Simulation summary

crystal  symmetry  theory  volume of the unit cell [Å³]  number of formula units Z
hexagonal LiPbLuF₆  P6̄, no. 174  HSE06  116.6  1